DFT results

tetragonal Cu4NiPt5 (P4/mmm, #123) by r²SCAN -> calculated band gap 0.00 eV
tetragonal Na2O4W (I-42m, #121) by HSE12 -> calculated lowest direct bandgap 6.918 eV
tetragonal BaHI (P4/nmm, #129), at 300 K by r²SCAN+rVV10 -> phonon thermal conductivity in the a direction inside one 100 nm grain 2.0 W/m-K, intragranular κ_lat along the b axis (grain size 100 nm) 2.0 W/m-K, lattice thermal conductivity along the c axis within a single 100 nm grain 1.2 W/m-K
cubic MnNi7 (Fm-3m, #225), at 8 GPa by LDA -> density of states within about 0.2 eV of the Fermi energy 1.496 states/eV per atom, spin polarization around the Fermi energy -35.79 %, max. atomic spin moment ms 2.720 Bohr magnetons
tetragonal Hf5Mo2 (I4/mmm, #139) by HISS -> density of states within about 0.2 eV of the Fermi energy 0.874 states/eV per atom
cubic AlAuV6 (Pm-3, #200) by r²SCAN -> mean atomic volume 14.3 Å^3/atom
PtSi on a Si(111) substrate, with segregated Se by r²SCAN -> interfacial energy 0.77 J/m2
rhombohedral As4CdIn4Se (R3m, #160) by r²SCAN+rVV10 -> energy above hull (E_hull) 8 meV atom⁻¹, atomisation energy per atom 3.11 eV atom⁻¹, density 5.60 g/cm³
orthorhombic Ir3PdTi4 (Pmma, #51) by r²SCAN -> orbital-resolved DOS at EF for Ti 3d (eV⁻¹ per Ti atom) 1.14, orbital-resolved DOS at EF for Ir 5d (eV⁻¹ per Ir atom) 0.33, orbital-resolved DOS at EF for Pd 4d (eV⁻¹ per Pd atom) 0.32
Nb12Sn3As (Pmmm) by r²SCAN -> absorptive part ε2 of the interband dielectric function averaged from 800 to 2500 nm 46
orthorhombic AlAsGaSb (Pmc2_1, #26), +1% biaxial strain in the (100) plane by GGA-PBEsol -> lowest ω_opt(Γ) (< 0 if imaginary) 47.84 cm⁻¹
tetragonal Ni2TiZr2 (P4/mbm, #127) by r²SCAN -> net magnetization 0.00 μ_B/atom
(212)-oriented tetragonal InZr3 surface (P4/mmm, #123) by r²SCAN+rVV10 -> electron work function 3.76 eV
RaO (Fm-3m) by r²SCAN -> r2SCAN band gap before spin-orbit correction 2.24 eV
Sn12PoS23 (R3) by HSE06+D3 -> ΔEf -0.48 eV atom⁻¹
orthorhombic AgBa2MgZn2 (Ibam, #72) by r²SCAN -> μ0M 0.025 T, spin polarization ratio at the Fermi level -9 %